Computed values

At the r²SCAN level, orthorhombic AgBi2IrO8 (Cmmm) shows a relative change in magnetic moment per unit volumetric strain, (dM/M)/(dV/V) of 1.78 and an inverse volume compressibility of 131 GPa.
At the r²SCAN level, orthorhombic Ca2RhO4 (Cmmm) shows a relative change in magnetic moment per unit volumetric strain, (dM/M)/(dV/V) of 0.11 and an inverse volume compressibility of 107 GPa.
At the r²SCAN level, orthorhombic La3Mn4Sn4 (Immm) shows a relative change in magnetic moment per unit volumetric strain, (dM/M)/(dV/V) of 0.36 and an inverse volume compressibility of 65.3 GPa.
According to r²SCAN, hexagonal Mg2Mn12P7 (P-6) has a relative change in magnetic moment per unit volumetric strain, (dM/M)/(dV/V) of 1.28 and an inverse volume compressibility of 98.2 GPa.
At the r²SCAN+rVV10 level, rhombohedral Cr4SnTe8 (R-3m) shows a relative change in magnetic moment per unit volumetric strain, (dM/M)/(dV/V) of 0.41 and an inverse volume compressibility of 31.9 GPa.
According to r²SCAN, tetragonal CoRh3Ga4 (P4/mmm) has a relative change in magnetic moment per unit volumetric strain, (dM/M)/(dV/V) of 2.14 and an inverse volume compressibility of 196 GPa.
At the r²SCAN level, TbMn6Sn6 (P6/mmm) (remark: 4f moments left out) shows a relative change in magnetic moment per unit volumetric strain, (dM/M)/(dV/V) of 0.73 and an inverse volume compressibility of 57.4 GPa.
According to r²SCAN, orthorhombic NiCrTiS4 (Imma) has a relative change in magnetic moment per unit volumetric strain, (dM/M)/(dV/V) of 1.29 and an inverse volume compressibility of 86.2 GPa.
At the r²SCAN level, orthorhombic V5Mo (Cmmm) shows a relative change in magnetic moment per unit volumetric strain, (dM/M)/(dV/V) of 18.7 and an inverse volume compressibility of 168 GPa.
At the r²SCAN level, monoclinic CoSbTe (P2/m) shows a relative change in magnetic moment per unit volumetric strain, (dM/M)/(dV/V) of 4.46 and an inverse volume compressibility of 95.7 GPa.
According to r²SCAN+rVV10, CsCl-type europium monoselenide has a relative change in magnetic moment per unit volumetric strain, (dM/M)/(dV/V) of 0.00 and an inverse volume compressibility of 53.4 GPa. Experiment gives EuSe (cubic, Fm-3m) a bulk modulus of 48 GPa.
At the r²SCAN level, hexagonal Ti6FeSb2 (P-62m) shows a relative change in magnetic moment per unit volumetric strain, (dM/M)/(dV/V) of 4.00 and an inverse volume compressibility of 121 GPa.
At the r²SCAN level, monoclinic V11FeB8 (P2/m) shows a relative change in magnetic moment per unit volumetric strain, (dM/M)/(dV/V) of 2.45 and an inverse volume compressibility of 264 GPa.
According to r²SCAN, monoclinic Ti5In2 (C2/m) has a relative change in magnetic moment per unit volumetric strain, (dM/M)/(dV/V) of 2.57 and an inverse volume compressibility of 101 GPa.
At the r²SCAN level, tetragonal Co2PdGa3 (P4/mmm) shows a relative change in magnetic moment per unit volumetric strain, (dM/M)/(dV/V) of 1.83 and an inverse volume compressibility of 172 GPa.
At the r²SCAN level, orthorhombic Sr2MgIr2 (Immm) shows a relative change in magnetic moment per unit volumetric strain, (dM/M)/(dV/V) of 3.37 and an inverse volume compressibility of 67.3 GPa.
At the r²SCAN level, La2FeCoSi2 (P-4m2) shows a relative change in magnetic moment per unit volumetric strain, (dM/M)/(dV/V) of 1.37 and an inverse volume compressibility of 43.4 GPa.
According to r²SCAN, Ba4AuIn3 (P4/mmm) has a relative change in magnetic moment per unit volumetric strain, (dM/M)/(dV/V) of 8.35 and an inverse volume compressibility of 25.3 GPa.
According to r²SCAN, tetragonal MnFeSn4 (I4/mcm) has a relative change in magnetic moment per unit volumetric strain, (dM/M)/(dV/V) of 0.91 and an inverse volume compressibility of 67.7 GPa.
According to r²SCAN, orthorhombic Nb3CrB7 (Cmcm) has a relative change in magnetic moment per unit volumetric strain, (dM/M)/(dV/V) of 2.92 and an inverse volume compressibility of 283 GPa.
At the r²SCAN level, rhombohedral LaMnPt2 (R-3m) shows a relative change in magnetic moment per unit volumetric strain, (dM/M)/(dV/V) of 0.24 and an inverse volume compressibility of 103 GPa.
According to r²SCAN+U, AlMoO3 (P21/m) has a relative change in magnetic moment per unit volumetric strain, (dM/M)/(dV/V) of 0.58 and an inverse volume compressibility of 115 GPa.
According to r²SCAN+rVV10, monoclinic MnTaS4 (C2/m) has a relative change in magnetic moment per unit volumetric strain, (dM/M)/(dV/V) of 0.31 and an inverse volume compressibility of 31.4 GPa.
At the r²SCAN level, orthorhombic La5Sb (Cmmm) shows a relative change in magnetic moment per unit volumetric strain, (dM/M)/(dV/V) of 21.4 and an inverse volume compressibility of 37.3 GPa.